Simulation summary

Li2VO2N [Cmc21] | r2SCAN+rVV10 | signed distance to the hull of all other phases (positive above): 18 meV/atom | cohesive energy per atom: 5.16 eV/atom
CrAlTlF7 [Cmcm] | r2SCAN+rVV10 | signed distance to the hull of all other phases (positive above): 27 meV/atom
Tl2PbSb [P4/nmm] | DFT (r2SCAN) | signed distance to the hull of all other phases (positive above): 62 meV/atom | D(EF): 0.43 per eV per atom
Ti2Lu3Na7O12 [P2] | hybrid DFT (HSE06) | signed distance to the hull of all other phases (positive above): 30 meV/atom